DFT results

formula & symmetry & case & functional & remark & result \\
\hline
rhombohedral Ag6BaF12 & R-3m & - & PBEsol+U & has imaginary modes; without LO-TO splitting & highest-frequency Γ mode without LO–TO splitting 435 1/cm \\
BaIr2Cu & R3m & (01-12) surface, ending in BaIr over Ir & r²SCAN & - & workfunction 2.84 eV \\